Calculated properties

| Formula | Symmetry | Method | Result |
|---|---|---|---|
| Cu2SnGeO4 | P-3m1, trigonal | MACE-MPA-0 (machine-learned potential) | cell volume V 109.9 Å³; number of formula units Z 1; volume per atom 13.74 Å³ |
| scandium vanadium boride (ScV2B6) | P6/mmm, hexagonal | HSE12 | cell volume V (18 atoms) 148.1 Å³ |
| strontium zinc rhenium oxide (Sr2ZnReO6) | I4/m, tetragonal | DFT-PBE | cell volume V 255.0 Å³; number of formula units Z 2; volume per atom 12.75 Å³ |
| ordered In0.25Al0.25Ga0.5Sb | Amm2, orthorhombic | r2SCAN+D4 | cell volume V (16 atoms) 482.8 Å³ |
| Ni-Ga compound Ni3Ga | Pm-3m, cubic | DFT-PBEsol | cell volume V (4 atoms) 43.90 Å³ |
| galena (PbS) | Fm-3m, cubic | DFT-PBEsol | cell volume V (Z = 4) 205.4 Å³ |
| ScSbS3 | C2/m, monoclinic | optB86b-vdW | cell volume V (20 atoms) 458.2 Å³; volume per atom 22.91 Å³ |
| Ti2VCN2 | P3m1, trigonal | DFT-PBE | cell volume V (6 atoms) 56.66 Å³; volume per atom 9.443 Å³ |